Within GGA-PBE, cubic MgRbF3 is found to have a unit cell volume (Z = 1) of 70.41 Å³ and a volume per atom of 14.08 Å³.

YHfPd6 [P4/mmm] was studied in r²SCAN, where its unit cell volume equals 131.5 Å³ and its number of atoms in the cell equals 8.

Within r²SCAN, MoTe [#176] is found to have a unit cell volume (Z = 6) of 349.7 Å³.

WMoPt2 [P4/mmm] was studied in SOGGA, where its unit cell volume (4 atoms) equals 59.51 Å³.